DFT results

At the r²SCAN level, Sc₂TiCo₅Si₂ (P4/mbm) shows a total magnetic moment of 3.0 μB per formula unit.

According to r²SCAN, A-type praseodymium(III) oxide (P3̄m1) (remark: 4f moments left out) has a magnetic moment of 0.00 μB per formula unit.

At the r²SCAN level, UCrC₂ (Pnma) shows a total spin moment of 0.00 μB per formula unit.

At the r²SCAN level, Ni₉AuSi₂ (P4/mmm) (remark: another spin order may be lower) shows a magnetic moment per formula unit of 2.35 μB.

At the r²SCAN level, LiMgAg₃Al (I4/mmm) shows a total spin moment of 0.00 μB/formula unit.

At the r²SCAN level, Mn₂Ir (Pnma) shows a total magnetic moment of 0.00 μB/formula unit.

According to r²SCAN, BPH (P3m1) has a total magnetic moment of 0.00 μB per formula unit.

At the WC level, CaPuO₄ (R3̄m) shows a magnetic moment of 2.00 μB per formula unit.

At the PBE level, CsGaTe₂ (C2/c) shows a magnetic moment of 0.00 μB/formula unit.

According to PBE, VMn2As (Fm-3m) has a net moment of 0.00 μB per formula unit.

At the r²SCAN+rVV10 level, Hg2NbS2 (Cmc21) shows a net magnetic moment of 0.00 μB per formula unit.

According to PBE+U, Co4InFeO7 (P63/mmc) has a total spin moment of 0.00 μB per formula unit.

At the r²SCAN level, RhGe₄ (P3₁21) shows a net magnetic moment of 0.00 μB/formula unit.

At the PBEsol level, EuCaTi₂O₆ (P4/mmm) (remark: another spin order may be lower) shows a total spin moment per formula unit of 6.82 μB.

According to HSE06+D3, Rb₃Mn₂OsH₉ (R3̄m) has a net magnetic moment of 0.00 μB/formula unit.

According to PBE, LaBiMn2O6 (R3) has a total spin moment of 8.0 μB/formula unit.